CdAgICl2 [Cm, #8] / PBEsol (remark: doubtful: the cell and its end members may not have kept one structure) / energy relative to the composition-weighted average of AgCdCl3 and AgCdI3 in their C2/m forms: -0.050 meV atom⁻¹